Simulation summary

ReFeNb₁₀ [#139] by r2SCAN (remark: another spin order may be lower) → total magnetic moment 0.57 μB per formula unit
RuSn4Te2 [P-3m1] by PBEsol → total magnetic moment 0.00 μB per formula unit
Cr₃AlMg₂O₈ [#166] by HSE06 → total magnetic moment 0.00 μB per formula unit
LiCrO2 [Fd-3m] by HSE06 → total magnetic moment 0.00 μB per formula unit
Ir₅Mn [#10] by revTPSS (remark: other calculations of this phase find no net moment) → total magnetic moment 1.88 μB per formula unit
Ni₄PtPdCo₈ [#6] by v2-sregTM (remark: another spin order may be lower) → total magnetic moment 17.37 μB per formula unit
monoclinic CuF₂ by r2SCAN0 (remark: in its own antiferromagnetic order) → total magnetic moment 0.00 μB per formula unit
r-BN by r2SCAN+rVV10 → total magnetic moment 0.00 μB per formula unit
CuMgCaH₅ [#40] by r2SCAN → total magnetic moment 0.00 μB per formula unit
LiV2O5 [Pm] by r2SCAN → total magnetic moment 0.00 μB per formula unit
Ba3P4 [Fdd2] by r2SCAN+rVV10 → total magnetic moment 0.00 μB per formula unit
CoMgO₃ [#221] by PBEsol (remark: doubtful; another spin order may be lower) → total magnetic moment 2.38 μB per formula unit
Sr2ThSe4 [Cmmm] by HSEsol → total magnetic moment 0.00 μB per formula unit
NbZrTi₂O₈ [#21] by PBE (remark: another spin order may be lower) → total magnetic moment 0.63 μB per formula unit
BeZnSn2As4 [I-42m] by HSE06 → total magnetic moment 0.00 μB per formula unit
Be₃P₂ [#186] by r2SCAN → total magnetic moment 0.00 μB per formula unit
Ag₂SiO₃ [#39] by r2SCAN → total magnetic moment 0.00 μB per formula unit
MnPdPtO6 [P312] by B3PW91 (remark: another spin order may be lower) → total magnetic moment 3.00 μB per formula unit
Ag₃Ni₄Co [#99] by PBEsol (remark: another spin order may be lower) → total magnetic moment 3.73 μB per formula unit
FeMn₃Se₄F₄ [#156] by HSE06 (remark: another spin order may be lower) → total magnetic moment 17.00 μB per formula unit
Ta₈RaO₁₄ [#55] by r2SCAN → total magnetic moment 0.00 μB per formula unit
Tl2Cu3Pd3O8 [C2/c] by HSE06+D3 → total magnetic moment 0.00 μB per formula unit
Li₂RbF₃ [#60] by r2SCAN → total magnetic moment 0.00 μB per formula unit
(CO2)(BF3)(CF4)(ClO2F)2 [C2] by r2SCAN+D4 → total magnetic moment 0.00 μB per formula unit